baddeleyite (ZrO2), Ga(Zr)-Ge(Zr) complex by PBE0 (remark: the host may rearrange around Ga_Zr–Ge_Zr(+1); the host may rearrange around Ga_Zr–Ge_Zr(+2); a level of Ga_Zr–Ge_Zr may be missing) => (+2/+1) charge transition level above the VBM 0.76 eV
Mo5 V1 W2 [#139], (1 0 1)-oriented surface, terminated by VWMo2 over WMo3 and, on the other side, terminated by WMo3 over VWMo2 by r²SCAN => average surface energy of the two slab faces 3.17 J/m2, isotropic part of the mean tensile surface stress 3.3 N/m
Sb1 Ta3 [#123] by r²SCAN => ρλ along the worst axis 15.5 ×10⁻¹⁶ Ω m²
MgCoGa3 [Pnma] by r²SCAN => imaginary part of the interband dielectric function at 3 eV 19, imaginary part of the interband dielectric function at 5 eV 7.9
Ag2 Cl8 Cs1 Ti1 [#2] by r2SCAN+rVV10 => m_h* at 6° from [10−1] 0.93 m_0, hole effective mass at 7° from the b axis 3.3 m_0
Ni5ZrO4(BO3)2 [Pmc21] by r2SCAN+U+rVV10 => formation energy from the elements -2.0 eV per atom
Ag1 O6 Tl1 V2 [#15] by r²SCAN => V 3d orbital occupancy per atom 2.9, normalized first moment of the occupied V 3d projected density of states about the VBM -3.96 eV, O 2p orbital occupancy per atom 4.8, normalized first moment of the occupied O 2p projected density of states about the VBM -3.15 eV
Be1 C1 N2 [#119], H(i), in the growth that favours it most by r2SCAN with HSE06 band edges => defect formation energy ΔH_D,q (q = +1, E_F = E_V) 0.01 eV, defect formation energy ΔH_D,q (q = 0, E_F = E_V) 1.79 eV, defect formation energy ΔH_D,q (q = -1, E_F = E_V) 4.21 eV